DFT results

trigonal Ge₂S₃Se (P3̄m1, no. 164); HSE06+D3(BJ); volume: 19.5 A^3/atom